According to r²SCAN+rVV10, As1 Br1 Cd1 (P21/m) has a Br 4p electron count per atom (filled states) of 5.6 and a barycentre of the filled part of the Br 4p band referenced to the valence band edge E_v of -3.06 eV.
At the PBEsol, at the ground state's structure level, Lu1 O2 Rb1 (R-3m) shows an estimated E_C − E_5d(Ce³⁺) of 0.44 eV.
According to r²SCAN+rVV10, Ba2 Mg1 S3 (Pnma) has an rms atomic displacement of barium per Cartesian direction at 298 K of 0.098 Å, an rms atomic displacement of magnesium per Cartesian direction at 298 K of 0.099 Å and an rms atomic displacement of sulfur per Cartesian direction at 298 K of 0.100 Å.
According to r²SCAN+U, Co2 F7 K1 Rb2 (Imm2) has an energy above hull (E_hull) of 0.0 meV atom⁻¹ and a D_calc of 4.16 g/cm³.
At the DFT-r2SCAN level, amorphous In77Hf23 oxide (remark: a learned potential made the glass) shows a static relative permittivity of 17.649.
At the DFT-r2SCAN level, ThRu3Si2 (P6/mmm) shows a second-order elastic constant C11 of 340 GPa, a second-order elastic constant C12 of 96.1 GPa, a second-order elastic constant C13 of 175 GPa, a second-order elastic constant C33 of 297 GPa and a second-order elastic constant C44 of 108 GPa.
At the DFT-r2SCAN level, MgRh2Pt8 (C2/m) shows a ρλ along the worst axis of 12.3 ×10⁻¹⁶ Ω m² and a current spin polarization of 1 %.
According to DFT-r2SCAN, Al1 Cu6 Ga2 (C2/m) has a free-carrier plasma frequency of 7.53 eV, a Fermi-surface rms average of v_F of 10.8 ×10⁵ m/s, an interconnect figure of merit ρλ of 9.69 ×10⁻¹⁶ Ω m², a ħω_p,min of 7.23 eV, an ω_p,max of 7.74 eV and a resistivity–mean free path product along the best axis of 9.42 ×10⁻¹⁶ Ω m².